DFT results

Cu₂Ti(101̄0) slab in No. 194, 12.5 Å film
functional: PBEsol
net magnetization: 0.38 μ_B/atom

NpInCsSe₃ in No. 11
functional: r2SCAN+rVV10
net magnetization: 0.60 μ_B/atom